crystal	space group	method	result
RbAu(SO4)2	No. 2	r2SCAN	elastic constant (C45) -2.7 GPa; elastic constant (C46) -3.1 GPa; elastic constant (C56) 1.2 GPa
Ca2MnTaO6	No. 2	r2SCAN+U	elastic constant (C24) -20.3 GPa; elastic constant (C25) 12.1 GPa; elastic constant (C26) -14.7 GPa; elastic constant (C34) -6.4 GPa; elastic constant (C35) 10.4 GPa; elastic constant (C36) -0.5 GPa